Pb2TiCrO6 (#123)
functional: SevenNet-0 (machine-learned potential)
cell volume V: 122.9 Å³
number of atoms in the cell: 10

RuIrAgMo (#156)
functional: PET-MAD-S 1.6 (machine-learned potential)
cell volume V: 59.93 Å³
number of atoms in the cell: 4
volume per atom: 14.98 Å³

Cu6InBi (Pmm2)
functional: GGA-PBE
unit cell volume (8 atoms): 124.4 Å³

lithium fluoride (#221)
functional: DFT-LDA
conventional cell volume: 15.32 Å³
number of formula units Z: 1

Mg4Hg3Ga (#123)
functional: r2SCAN+rVV10
volume of the unit cell (8 atoms): 158.5 Å³

InGa2PAs2 (#156)
functional: PET-OMAD-S (machine-learned potential)
unit cell volume: 141.8 Å³
number of formula units Z: 1
volume per atom: 23.63 Å³

C15 ScAl2
functional: DFT-LDA
unit cell volume (24 atoms): 414.4 Å³

Zn5S4Te (#82)
functional: HSE06 hybrid DFT
unit-cell volume (20 atoms): 430.9 Å³
volume per atom: 21.54 Å³

Zr3Fe3B (#227)
functional: GGA-PBE
unit cell volume (112 atoms): 1776 Å³

Na3Cu2FeO6 (#12)
functional: r2SCAN+U
volume of the conventional unit cell: 245.8 Å³
number of atoms in the cell: 24

ilmenite CdTiO3 (R-3)
functional: r2SCAN meta-GGA
unit cell volume (hexagonal axes): 354.6 Å³
number of formula units Z: 6

LaY2TiO6 (#156)
functional: GGA-PBE
unit cell volume: 135.0 Å³
number of formula units Z: 1

NiSe6Cl2 (#2)
functional: r2SCAN+rVV10
unit cell volume: 225.6 Å³
number of formula units Z: 1
volume per atom: 25.07 Å³

CoFe3Ni4 (#123)
functional: r2SCAN meta-GGA
volume of the unit cell (Z = 1): 88.21 Å³
volume per atom: 11.03 Å³

Ti2Ta (#156)
functional: optB88-vdW
volume of the unit cell (12 atoms): 207.4 Å³

Mn3FeB3 (#63)
functional: GGA-PBE
volume of the conventional unit cell (Z = 4): 243.6 Å³

SiGe9 (#44)
functional: GFN1-xTB (tight binding)
cell volume: 482.3 Å³
number of formula units Z: 2

Cs2SrCdCl6 (#225)
functional: HSE06 hybrid DFT
unit-cell volume: 1319 Å³
number of atoms in the cell: 40
volume per atom: 32.97 Å³

WGe (#198)
functional: BEEF-vdW
cell volume (8 atoms): 125.6 Å³
volume per atom: 15.70 Å³

Ba4CaPu3O12 (#12)
functional: r2SCAN+U
conventional cell volume (40 atoms): 662.0 Å³

Ag6InAu (Pmm2)
functional: MACE-MPA-0 (machine-learned potential)
cell volume: 147.8 Å³
number of atoms in the cell: 8

Ti2TaRu3 (P4/mmm)
functional: DFT-LDA
unit-cell volume: 85.58 Å³
number of formula units Z: 1

CrCuTe4 (#10)
functional: PET-OMat-S (machine-learned potential)
unit cell volume (Z = 1): 159.3 Å³

NaTa6Nb4S4 (#123)
functional: r2SCAN meta-GGA
unit cell volume (15 atoms): 284.1 Å³